Simulation summary

At the HSE06 level, CoLiO8Se2 (space group C2/m) shows a sizes of the largest moments within atomic spheres (Co) of 3.12 μB and a sizes of the largest moments within atomic spheres (O) of 0.10 μB.